Simulation summary

## vacancy-ordered double perovskite Cs2TeI6
r2SCAN+rVV10 results
unit cell volume (Z = 4): 1595 Å³